Simulation summary

Formula & Symmetry & Theory & Result \\
\hline
Cu6ZnSn & No. 187 & DFT (r2SCAN) & conventional cell volume (Z = 1) 103.8 Å³; volume per atom 12.97 Å³ \\
NaBiTe2 & No. 166 & r2SCAN+rVV10 & conventional cell volume (hexagonal axes, Z = 3) 387.5 Å³; volume per atom 32.29 Å³ \\
Ti2TeSe6 & C2/m & r2SCAN+rVV10 & conventional cell volume 444.7 Å³; number of atoms in the cell 18 \\
Pt4SeS3 & P-4m2 & DFT (r2SCAN) & conventional cell volume (8 atoms) 155.0 Å³; volume per atom 19.37 Å³ \\
InGa3Se4 & No. 221 & MACE-MPA-0 (machine-learned potential) & conventional cell volume 183.3 Å³; number of formula units Z 1 \\
Lu3Zn2Ga & P4/mmm & PET-OMat-S (machine-learned potential) & conventional cell volume 127.8 Å³; number of atoms in the cell 6 \\
HfZrTi2N4 & P2/m & DFT (r2SCAN) & conventional cell volume 85.64 Å³; number of formula units Z 1 \\
Pd2CuAl3 & No. 123 & DFT (r2SCAN) & conventional cell volume (Z = 1) 82.72 Å³ \\
purple gold (AuAl2) & - & BLYP & conventional cell volume (Z = 4) 232.1 Å³ \\
B4SbAs3 & P-43m & DFT (r2SCAN) & conventional cell volume 118.3 Å³; number of atoms in the cell 8 \\
C4H5AgN4S2 & No. 2 & r2SCAN+rVV10 & conventional cell volume 390.7 Å³; number of atoms in the cell 32 \\
Cs3InF4 & No. 160 & DFT (r2SCAN) & conventional cell volume (hexagonal axes) 636.2 Å³; number of atoms in the cell 24 \\
MgScInZn & No. 47 & DFT-PBEsol & conventional cell volume (4 atoms) 78.03 Å³; volume per atom 19.51 Å³ \\
germanium(II) telluride & No. 166 & r2SCAN+rVV10 & conventional cell volume (hexagonal axes) 341.1 Å³; number of formula units Z 6 \\
CsCl-type HgMn & Pm-3m & RPBE & conventional cell volume (2 atoms) 36.91 Å³; volume per atom 18.46 Å³ \\
Na2Li4CdCl8 & No. 139 & DFT-PBE & conventional cell volume 630.8 Å³; number of formula units Z 2 \\